DFT results

Within PBEsol, Ruddlesden-Popper Ba2SnO4 (under uniaxial strain of +1.6% in the [001] direction, other dimensions fixed) is found to have a mean nearest-neighbor separation of 2.243 angstrom, a minimum first-shell distance around Sn of 2.077 angstrom and a maximum distance from Sn to its first-shell neighbors of 2.088 angstrom.
Within PBEsol, BiIn2 (Fm-3m) (using the AuIn2 cell parameters) is found to have a mean nearest-neighbor separation of 2.834 angstrom and an avg. NN distance at the Bi site (8 neighbors) of 2.834 angstrom.
ScIn2AlN4 (P4mm) (+2.4% uniaxial strain along [110], other dimensions held) was studied in PBE, where its mean nearest-neighbor separation equals 2.127 angstrom, its minimum first-shell distance around Sc equals 2.059 angstrom and its maximum distance from Sc to its first-shell neighbors equals 2.413 angstrom.
AgAl3 (R-3m) (on the lattice of NiAl3) was studied in PBEsol, where its mean nearest-neighbor separation equals 2.617 angstrom and its avg. NN distance at the Ag site (6 neighbors) equals 2.618 angstrom.
Within PBEsol, fluorite CdF2 (using the CaF2 cell parameters) is found to have a mean nearest-neighbor separation of 2.349 angstrom and an avg. NN distance at the Cd site (8 neighbors) of 2.349 angstrom.
Within PBEsol, TiSiO4 (I-4m2) (under uniaxial strain of +2.4% in the [110] direction, other dimensions fixed) is found to have a mean nearest-neighbor separation of 1.810 angstrom, a minimum first-shell distance around Ti of 1.910 angstrom and a maximum distance from Ti to its first-shell neighbors of 2.020 angstrom.
Within PBE, 2H-ScCuO2 (11-20) (P6_3/mmc) (film thickness 6.5 Å) is found to have a mean nearest-neighbor separation of 1.877 angstrom, a z_max − z_min of the slab's atomic positions of 4.821 angstrom and a shortest interatomic contact of 1.829 angstrom.
LiGaO2 (I4_1/amd) (using the LiInO2 cell parameters) was studied in PBEsol, where its mean nearest-neighbor separation equals 2.019 angstrom and its avg. NN distance at the Ga site (6 neighbors) equals 2.115 angstrom.